Simulation summary

Within PBE, the vanadium cobalt boride V11CoB8 (space group P2/m) is found to have a cell volume V of 195.8 Å³ and a number of atoms in the cell of 20.
A-type praseodymium sesquioxide (space group P-3m1) was studied in PBE, where its volume of the conventional unit cell (5 atoms) equals 80.70 Å³.
the zirconium niobium ruthenium nitride ZrNbRuN3 (space group P6322) was studied in r2SCAN, where its cell volume equals 132.2 Å³ and its number of atoms in the cell equals 12.
HgZn3Se2Te2 (space group R3m) was studied in HSE06, where its conventional cell volume (hexagonal axes) equals 661.4 Å³, its number of formula units Z equals 3 and its volume per atom equals 27.56 Å³.
Within r2SCAN, TiPtGa intermetallic (space group P63/mmc) is found to have a cell volume V of 186.1 Å³, a number of atoms in the cell of 12 and a volume per atom of 15.51 Å³.
LiRuGa2 (space group Fm-3m) was studied in PET-OMAD-S (machine-learned potential), where its unit-cell volume (16 atoms) equals 214.0 Å³.
ZrTiO4 (space group P2/c) was studied in r2SCAN+rVV10, where its unit cell volume equals 126.2 Å³, its number of atoms in the cell equals 12 and its volume per atom equals 10.52 Å³.
Within mBEEF, YbCo2Ga2 (space group I4/mmm) is found to have a volume of the conventional unit cell of 156.2 Å³, a number of atoms in the cell of 10 and a volume per atom of 15.62 Å³.
Within r2SCAN+rVV10, Sr2H3I (space group P-3m1) is found to have a unit cell volume of 117.2 Å³ and a number of atoms in the cell of 6.
the beryllium lead sulfide BePb3S4 (space group P-43m) was studied in LDA, where its cell volume V (Z = 1) equals 217.4 Å³ and its volume per atom equals 27.17 Å³.
LaYSiS5 (space group P21/c) was studied in r2SCAN+rVV10, where its unit-cell volume (32 atoms) equals 776.3 Å³.
KN3 (space group R-3m) was studied in SG4, where its unit cell volume (hexagonal axes, Z = 3) equals 250.7 Å³.